First-principles data

crystal & symmetry & case & functional & remark & optical reflectance for 589 nm light [%] \\
\hline
tetragonal WO3 & P4/ncc & +1.5% uniaxial strain along [001] & r2SCAN & doubtful & 24.71 \\